{"formula": "CsBO2", "sg": "R-3c", "xc": "DFT-r2SCAN", "largest ω_LO among the polar modes [1/cm]": 1475}
{"formula": "Li3AlSiO5", "sg": "Pna21", "xc": "DFT-r2SCAN", "largest ω_LO among the polar modes [1/cm]": 1096}
{"formula": "LiNaSe", "sg": "Pnma", "xc": "DFT-r2SCAN", "largest ω_LO among the polar modes [1/cm]": 381}
{"formula": "TiGdNaO4", "sg": "P4/nmm", "xc": "r2SCAN and HSE06", "largest ω_LO among the polar modes [1/cm]": 912}
{"formula": "Cd(OH)Cl", "sg": "P63mc", "xc": "r2SCAN and r2SCAN+rVV10", "largest ω_LO among the polar modes [1/cm]": 3717}
{"formula": "WNa3KO5", "sg": "C2/m", "xc": "DFT-r2SCAN", "largest ω_LO among the polar modes [1/cm]": 858}
{"formula": "Al7FeBi4O18", "sg": "P2", "xc": "r2SCAN+U and HSE06", "largest ω_LO among the polar modes [1/cm]": 952}
{"formula": "Sc2(HPO3)3", "sg": "P63/m", "xc": "DFT-r2SCAN", "largest ω_LO among the polar modes [1/cm]": 2502}
{"formula": "Fe3YSr2O8", "sg": "P4/mmm", "xc": "r2SCAN+U and HSE06", "largest ω_LO among the polar modes [1/cm]": 733}
{"formula": "RhTbSr3O6", "sg": "R-3c", "xc": "DFT-r2SCAN", "largest ω_LO among the polar modes [1/cm]": 595}
{"formula": "NaMnAs", "sg": "P4/nmm", "xc": "r2SCAN and HSE06", "largest ω_LO among the polar modes [1/cm]": 251}
{"formula": "CoC4O4·4H2O", "sg": "C2/c", "xc": "r2SCAN+U+rVV10 and HSE06", "largest ω_LO among the polar modes [1/cm]": 3695}
{"formula": "Se2S", "sg": "P21", "xc": "r2SCAN and r2SCAN+rVV10", "largest ω_LO among the polar modes [1/cm]": 352}
{"formula": "NbLu3O7", "sg": "P-1", "xc": "DFT-r2SCAN", "largest ω_LO among the polar modes [1/cm]": 756}
{"formula": "ilmenite-type manganese metastannate", "xc": "r2SCAN+U and HSE06", "largest ω_LO among the polar modes [1/cm]": 648}
{"formula": "ZnMgSe2", "sg": "Pmn21", "xc": "r2SCAN and r2SCAN+rVV10", "largest ω_LO among the polar modes [1/cm]": 331}